Computed values

anti-CdI2-type Ta2C(0001), top layer Ta, then C
functional: DFT-r2SCAN
work function: 4.95 eV

Sc2MgRuC (P4/mmm)
functional: DFT-r2SCAN
mean Bader charge (Sc): 1.46 e
mean Bader charge (Ru): -1.61 e
mean Bader charge (C): -1.69 e